Simulation summary

- WNb [R-3m, no. 166]: DFT-PBE unit-cell volume (hexagonal axes) 105.0 Å³, number of formula units Z 3